Calculated properties

Pd2NiF9 (P321) by HSE06 → computed least direct gap 0.72 eV
Np2Tl3RbSe6 (C2/m) by HSE06 → computed least direct gap 1.09 eV
ScBiTe3 (R3m) by HSE06 → computed least direct gap 1.55 eV, density 6.42 g/cm³, energy above competing phases 27 meV/atom
BiYbO4 (P2/c) by HSE06 → computed least direct gap 1.98 eV
LaTiP2O8 (C2) by HSE06 → computed least direct gap 3.43 eV
brannerite-type magnesium metavanadate (C2/m) by HSE06+D3 → computed least direct gap 4.32 eV
RbAlSe2O8 (P-3) by r2SCAN → computed least direct gap 4.68 eV
farringtonite-type MgCo2P2O8 by HSE06 → computed least direct gap 4.94 eV